DFT results

Q: What does r2SCAN meta-GGA give for Ba2Rh3IrSb4 (P-4m2, #115)?
A: The ΔE_hull is 48 meV/atom, the E_coh per atom is 4.49 eV atom⁻¹, the DOS at E_F is 0.50 per eV per atom, the unenhanced Sommerfeld coefficient γ is 11.7 mJ/(mol K²), the crystal density is 9.05 g/cm^3 and the formation energy per atom including spin-orbit coupling is -0.718 eV atom⁻¹.

Task: estimate the r2SCAN meta-GGA result for Mg2NbRh4In (P4/mmm, #123).
Answer: ΔE_hull 0.0 meV/atom, E_coh per atom 4.88 eV atom⁻¹, DOS at E_F 0.25 per eV per atom, unenhanced Sommerfeld coefficient γ 4.72 mJ/(mol K²) and crystal density 9.00 g/cm^3